## tantalum fluoride TaF5 (I4/m, no. 87)
r2SCAN+U results
volume of the unit cell (12 atoms): 169.1 Å³

## ZnCs3P2H (Cm, no. 8)
r2SCAN meta-GGA results
volume of the unit cell: 573.7 Å³
number of formula units Z: 2

## PtBaAsO6 (P312, no. 149)
r2SCAN meta-GGA results
volume of the unit cell (Z = 1): 130.7 Å³

## ordered EuMg0.5Zn0.5 (P4/mmm, no. 123)
r2SCAN+rVV10 results
volume of the unit cell (4 atoms): 113.0 Å³
volume per atom: 28.25 Å³

## cadmium mercury sulfide CdHgS2 (R3m, no. 160)
GGA-PBEsol results
volume of the unit cell (hexagonal axes): 301.6 Å³
number of formula units Z: 3
volume per atom: 25.14 Å³

## Sc5SbAs3S (Imm2, no. 44)
r2SCAN meta-GGA results
volume of the unit cell (Z = 2): 421.4 Å³

## Zr2Cr2GeO12 (Pbcn, no. 60)
r2SCAN meta-GGA results
volume of the unit cell: 1142 Å³
number of atoms in the cell: 68

## Ba2CuB2O6 (C2/m, no. 12)
r2SCAN meta-GGA results
volume of the unit cell (22 atoms): 300.3 Å³
volume per atom: 13.65 Å³

## strontium tungsten titanium oxide Sr2WTiO6 (C2/m, no. 12)
HISS results
volume of the unit cell (20 atoms): 240.9 Å³
volume per atom: 12.04 Å³

## Ga4P2AsSb (I-4, no. 82)
r2SCAN meta-GGA results
volume of the unit cell (16 atoms): 364.3 Å³

## elpasolite CoNaK2F6
r2SCAN+rVV10 results
volume of the unit cell: 522.0 Å³
number of atoms in the cell: 40

## magnesium titanium oxide MgTi5O10 (P21, no. 4)
r2SCAN+U results
volume of the unit cell: 371.5 Å³
number of formula units Z: 2

## ordered MgS0.5Se0.5 (P4/mmm, no. 123)
GGA-PBEsol results
volume of the unit cell: 75.22 Å³
number of atoms in the cell: 4

## BaPdI4O12 (P1, no. 1)
r2SCAN meta-GGA results
volume of the unit cell (Z = 1): 304.2 Å³

## Li2GeSe3 (Cmc21, no. 36)
r2SCAN meta-GGA results
volume of the unit cell: 568.3 Å³
number of formula units Z: 4

## AlNiCu intermetallic (P3m1, no. 156)
GGA-PBEsol results
volume of the unit cell: 36.19 Å³
number of formula units Z: 1
volume per atom: 12.06 Å³